Simulation summary

r²SCAN predicts that α′-CoFe has a total magnetic moment of 4.84 μB/formula unit.
HISS predicts that ClHNiO [P63mc] (remark: another spin order may be lower) has a total magnetic moment per formula unit of 2.0 μB.
r2SCAN+U predicts that O3WZn [C2/m] (remark: the magnetic order is undecided) has a net magnetic moment of 0.00 μB per formula unit.
r2SCAN-L gives CCoV2 [R3m] (remark: another spin order may be lower) a magnetic moment of 0.64 μB per formula unit.
GGA-PBE gives CoRhAs [Pnma] a magnetic moment per formula unit of 0.43 μB.
r²SCAN predicts that CsMg6Ti11Cd3ZnB30 [P31m] has a net magnetic moment of 0.00 μB/formula unit.
AM05 gives Mn3Pt2 [P4/mmm] (remark: not the ground state; doubtful) a net magnetic moment of 8.91 μB/formula unit.
DFT-LDA gives Ba2MoCuN [P4/mmm] (remark: another spin order may be lower) a total magnetic moment per formula unit of 1.17 μB.
GGA-PBE predicts that Fe5Pd [P-3m1] has a net moment per formula unit of 13.63 μB.
r²SCAN gives Bi2Cu2Te [P-3m1] a magnetic moment per formula unit of 0.00 μB.
GGA-PBE gives B5Eu2Os3 [C2] a magnetic moment per formula unit of 0.00 μB.
r²SCAN gives CrFeP2 [Pmn21] a total spin moment per formula unit of 3.17 μB.